First-principles data

Pb₂S₃ [C2/c] / PBEsol / mean distance from the S site to its 6 nearest neighbours 2.994 Å